[r²SCAN with HSE06 band edges] Gd2S3-type Y2O3 (Pnma), C on O's site, site 4c at 0.13 0.25 0.78 (remark: further charges may be stable): number of unpaired electrons per defect of charge +4 = 0.00, number of unpaired electrons per defect of charge +1 = 1, number of unpaired electrons per defect of charge 0 = 0.00, number of unpaired electrons per defect of charge -1 = 1, number of unpaired electrons per defect of charge -2 = 0.00
[r²SCAN+rVV10 with HSE06 band edges] ordered MgTe0.5Se0.5 (I-42d), Mg-site vacancy: number of unpaired electrons per defect of charge +2 = 0.00, number of unpaired electrons per defect of charge 0 = 0.00, number of unpaired electrons per defect of charge -1 = 1, number of unpaired electrons per defect of charge -2 = 0.00